DFT results

We ran r²SCAN on F1 H1 O1 Sr1 (Pmn2₁, #31) and found that its ΔH_f is -2.78 eV/atom. We ran r²SCAN on one oxygen and one tantalum atom with their lattice sites swapped in tantalum oxide TaO₂ (I4₁/a, #88) (charge: 0) (remark: ends as another defect, in which an exchanged atom lies far from the site that it was given) and found that its energy required to interchange two atoms on nearby lattice sites is 6.15 eV. When Li1 Lu1 O1 Se1 (P4/nmm, #129) is calculated with r²SCAN, the m_e* is 0.80 m_e. When Cs5 F2 Nb1 S4 (Amm2, #38) is calculated with r2SCAN+rVV10, the m_e* is 3.40 m_e. When MgZrBi intermetallic (P4/nmm, #129) is calculated with r²SCAN, the magnitude of the Zr quadrupole coupling constant is 12.2 MHz, the highest zero-field quadrupole resonance frequency of the Zr nuclei is 3.67 MHz, the V_zz(Bi) is -16.5 ×10²¹ V/m², the Bi quadrupolar asymmetry parameter η_Q is 0.00, the magnitude of the Bi quadrupole coupling constant is 169 MHz and the highest zero-field quadrupole resonance frequency of the Bi nuclei is 28.1 MHz. We ran PBEsol on YGeS (P4/nmm) and found that its bulk modulus K is 88 GPa. When SnGeSeS (R3m) is calculated with strained cells' stresses (r2SCAN+rVV10), the input longitudinal modulus for the AMSET calculation is 57 GPa. We ran HSE06 + SOC on free carriers (electrons) in strontium bismuth fluoride Sr₅Bi₃F (I4/mcm, #140) and found that its maximum power factor divided by relaxation time at room temperature is 7.9 ×10¹⁰ W/(m K² s), its maximum power factor divided by relaxation time at 600 K is 18 ×10¹⁰ W/(m K² s) and its maximum power factor divided by relaxation time at 900 K is 25 ×10¹⁰ W/(m K² s). We ran r2SCAN+U on the strontium cobalt oxide SrCoO₃ (Pna2₁, #33) and found that its spacing between the uppermost valence band and the next one of like spin is 0.01 eV. We ran r2SCAN + SOC on Ge7Si25 (P1) (remark: The undoped crystal's own electrons and holes change the coefficient by 10 μV/K or more up to 10¹⁸ per cm³ at 600 K and up to 10¹⁹ at 900 K, and the second set's often at heavier doping and lower temperature too. Those values hang on the gap, and on giving electrons and holes the same relaxation time. r2SCAN usually makes a gap too narrow. HSE06 gives these bands a gap of 1.03 eV) and found that its intrinsic conductivity per unit relaxation time (σ/τ) at T = 600 K is 0.013 ×10¹⁸ per Ω m s and its intrinsic conductivity per unit relaxation time (σ/τ) at T = 900 K is 0.22 ×10¹⁸ per Ω m s. We ran r²SCAN on the barium palladium phosphide Ba₂Pd₆P₃ (P6̄2m, #189) and found that its interband ε_2 at 3 eV is 12 and its interband ε_2 at 5 eV is 5.0. When an Al₀.₅₆₂₅In₀.₄₃₇₅As/Ga₀.₄₃₇₅In₀.₅₆₂₅As heterostructure on a (110) InP substrate is calculated with HSE06 + SOC, the conduction-band edge of Ga0.4375In0.5625As above that of Al0.5625In0.4375As is -0.592 eV, the valence-band edge of Al0.5625In0.4375As above that of Ga0.4375In0.5625As is -0.297 eV, the calculated bandgap of Al0.5625In0.4375As is 1.497 eV and the calculated bandgap of Ga0.4375In0.5625As is 0.608 eV. When HfPdCu2 (Pmmn) is calculated with r²SCAN, the avg. Im ε_inter for λ from 800 to 2500 nm is 28. We ran Boltzmann equation in r2SCAN, with Si's mass set to 72.6 on Ag2 O3 Si1 (P2₁2₁2₁, #19) (temperature: 300, mass of: Si, mass: 72.6) and found that its coherence fraction κ_C/(κ_P + κ_C) at room temperature from r2SCAN BTE calculations with one element's mass modified is 30.63 %, its 4-phonon to total scattering rate ratio τ_4ph⁻¹/τ_tot⁻¹ for heat-carrying modes with one element's mass rescaled (phonon BTE, r2SCAN, 300 K) is 13.1 %, its phonon mean free path at 50% cumulative lattice thermal conductivity at room temperature (BTE, r2SCAN, one element's mass changed) is 7.9 nm, its r2SCAN phonon thermal conductivity in the a direction at room temperature from Boltzmann transport theory with one element's mass artificially altered is 1.74 W/m-K, its b-axis lattice thermal conductivity at room temperature (BTE, r2SCAN) with the atomic mass of one element changed is 1.12 W/m-K and its c-axis lattice thermal conductivity at room temperature from the Boltzmann transport equation in r2SCAN with the atomic mass of one element altered is 1.42 W/m-K. When a neutral Se vacancy in HfSe3 (P21/m) (site 2e at 0.05 0.25 0.83, Se-rich) is calculated with r2SCAN+rVV10, the energy of formation is 0.46 eV. When the yttrium cobalt gallium boride YCo₂Ga₂B (P4/mmm, #123) is calculated with r²SCAN, the CIE L* is 69, the a* coordinate in CIELAB color space is 5, the CIELAB b* is -1 and the metric chroma C*_ab is 5. We ran r²SCAN on the niobium tungsten boride NbWB₃ (Cmcm, #63) and found that its avg. Im ε_inter for λ from 800 to 2500 nm is 62. We ran r²SCAN on the palladium gold antimonide Pd₄AuSb (C2/m, #12) and found that its atomic volume is 16.2 Å^3/atom. We ran r2SCAN+rVV10 on a LaTe(100)/AlN(101̄0) stack (remark: this method failed a lab check: work of separation) and found that its work per unit area to separate the interface into two free surfaces is 1.17 J/m². We ran r²SCAN on PdAuZn6 (P4/mmm) and found that its ΔH_f is -0.25 eV/atom. When Li₄SrIn₈ intermetallic (I4/mmm, #139) is calculated with r²SCAN, the spectral width of the hyperbolic regime is 0.00 eV and the avg. Im ε_inter for λ from 800 to 2500 nm is 57. When Ce2 N2 Se1 (P3̄m1, #164) is calculated with r²SCAN, the E above hull is 0.0 meV atom⁻¹, the cohesion energy is 5.91 eV/atom and the crystal density is 6.89 g/cc. We ran r2SCAN+rVV10 on La3YIn4Bi4Sb4 (Pm) and found that its ΔH_f is -0.74 eV/atom. We ran HSE06+D3(BJ) on substitutional vanadium on the Zr site in Br2 I2 Zr1 (P1̄, #2) (1 in 6) (remark: doubtful) and found that its calculated maximum gap around the Fermi energy is 1.500 eV.